Stillinger-Weber (force field) gives rhombohedral Zn<sub>3</sub>CdSTe<sub>3</sub> [R3m] a min. optical phonon freq. at Γ (imag. as negative) of 84.50 cm⁻¹. DFT (r2SCAN) predicts that δ-SnAu [P6<sub>3</sub>/mmc] has a min. optical phonon freq. at Γ (imag. as negative) of 48.96 cm⁻¹, a phonon-limited in-plane resistivity ρ<sub>ab</sub> at 300 K of 10.78 uOhm cm, a ρ<sub>c</sub> (phonon-limited, 300 K) of 14.86 uOhm cm, an electron-phonon coupling strength λ of 0.541 and an average distance an electron travels between collisions at 300 K of 9.763 nm. Experiment gives SnAu (P63/mmc) a resistivity of 11.1 μΩ cm (298 K) and a resistivity of 8 μΩ cm (298 K). PET-OMat-S (machine-learned potential) predicts that Ag2SnSe2Te [Cmc21] has a min. optical phonon freq. at Γ (imag. as negative) of 24.69 cm⁻¹, a mean κ<sub>lat</sub> (T = 300 K) of 0.693 W/(m·K) and a direction-averaged lattice contribution to the thermal conductivity at 300 K with every element isotopically pure of 0.694 W/(m·K). hybrid DFT (HSE06) predicts that BiCsLi4RbSb [Pmm2, #25] has a min. optical phonon freq. at Γ (imag. as negative) of 36.28 cm⁻¹. DFT (r2SCAN) predicts that hexagonal cobalt monogermanide [P6/mmm] has a min. optical phonon freq. at Γ (imag. as negative) of -126.5 cm⁻¹. PET-OMat-S (machine-learned potential) predicts that cubic barium calcium tungstate [Fm-3m] has a min. optical phonon freq. at Γ (imag. as negative) of -73.52 cm⁻¹. DFT-PBEsol gives cubic SrBaFr<sub>2</sub>F<sub>6</sub> [Fm-3m] (under biaxial strain of +2% in the (111) plane) a min. optical phonon freq. at Γ (imag. as negative) of -67.96 cm⁻¹. SevenNet-0 (machine-learned potential) predicts that trigonal ZnCd<sub>2</sub>Te<sub>3</sub> [P3m1] has a min. optical phonon freq. at Γ (imag. as negative) of 27.52 cm⁻¹. DFT (r2SCAN) predicts that HZO [Pc] has a min. optical phonon freq. at Γ (imag. as negative) of 125.6 cm⁻¹, an orientationally averaged electronic relative permittivity ε<sub>r</sub>,∞ of 4.871 and an orientationally averaged refractive index in the long-wavelength limit of 2.207. DFT-PBEsol predicts that tetragonal AgNa<sub>2</sub>AsSe<sub>4</sub> [I-4] (using the Na<sub>2</sub>AgAsS<sub>4</sub> cell parameters) has a min. optical phonon freq. at Γ (imag. as negative) of -53.59 cm⁻¹. PET-OMAD-S (machine-learned potential) gives monoclinic PbSi<sub>4</sub>C<sub>3</sub>Ge<sub>2</sub> [Cm] a min. optical phonon freq. at Γ (imag. as negative) of 73.82 cm⁻¹. DFT (r2SCAN) gives cubic boron arsenide (uniaxial [001] strain of +3%) a min. optical phonon freq. at Γ (imag. as negative) of 679.5 cm⁻¹. PET-OMat-S (machine-learned potential) predicts that rhombohedral Hg<sub>3</sub>Mg<sub>2</sub>S<sub>5</sub> [R-3m] has a min. optical phonon freq. at Γ (imag. as negative) of -118.1 cm⁻¹. SevenNet-0 (machine-learned potential) predicts that hexagonal BiAgMg [P6<sub>3</sub>mc] has a min. optical phonon freq. at Γ (imag. as negative) of 26.40 cm⁻¹. DFT (r2SCAN) predicts that tetragonal Nb<sub>2</sub>HfN [P4/nmm] has a min. optical phonon freq. at Γ (imag. as negative) of 70.04 cm⁻¹. DFT-PBEsol gives tetragonal LiScBa<sub>2</sub>O<sub>4</sub> [P4/mmm] a min. optical phonon freq. at Γ (imag. as negative) of 68.43 cm⁻¹, an orientationally averaged electronic relative permittivity ε<sub>r</sub>,∞ of 4.363, an orientationally averaged refractive index in the long-wavelength limit of 2.089 and a n<sub>e</sub> − n<sub>o</sub> of -0.120. HISS gives monoclinic Ag<sub>4</sub>CuZn [C2/m] a min. optical phonon freq. at Γ (imag. as negative) of 56.80 cm⁻¹. DFT-PBEsol predicts that tetragonal Al<sub>3</sub>Ru<sub>4</sub>Ti [P4/mmm] has a min. optical phonon freq. at Γ (imag. as negative) of 131.8 cm⁻¹, a phonon-limited in-plane resistivity ρ<sub>ab</sub> at 300 K of 12.35 uOhm cm, a ρ<sub>c</sub> (phonon-limited, 300 K) of 12.48 uOhm cm, an electron-phonon coupling strength λ of 0.329 and an average distance an electron travels between collisions at 300 K of 7.583 nm. DFT (r2SCAN) gives monoclinic In<sub>4</sub>SSe [C2/m] (under biaxial strain of +2% in the (001) plane) a min. optical phonon freq. at Γ (imag. as negative) of 38.28 cm⁻¹. DFT-PBEsol predicts that Ti3Ru [Cmcm] has a min. optical phonon freq. at Γ (imag. as negative) of 124.8 cm⁻¹, an electron-phonon coupling strength λ of 0.551 and an average distance an electron travels between collisions at 300 K of 3.405 nm. hybrid DFT (HSE06) gives Mg5Se3Te2 [Imm2] a min. optical phonon freq. at Γ (imag. as negative) of 45.06 cm⁻¹. DFT-PBEsol gives RbNa2H2F [I4/mmm] a min. optical phonon freq. at Γ (imag. as negative) of -81.99 cm⁻¹, an orientationally averaged electronic relative permittivity ε<sub>r</sub>,∞ of 2.797, an orientationally averaged refractive index in the long-wavelength limit of 1.672 and a n<sub>e</sub> − n<sub>o</sub> of -0.053. SevenNet-0 (machine-learned potential) gives H4CuO2Br2 [C2/m] (remark: not the ground state) a min. optical phonon freq. at Γ (imag. as negative) of -117.0 cm⁻¹. hybrid DFT (HSE06) gives cubic NiRhSrBaO<sub>6</sub> [F-43m] a min. optical phonon freq. at Γ (imag. as negative) of -30.85 cm⁻¹.